DFT results

CsHoZnTe3 (space group Cmcm); MS2 (remark: 4f levels left out); theoretical direct gap Eg^dir 1.48 eV [experimental value: band gap 2.12 eV (approximate value)]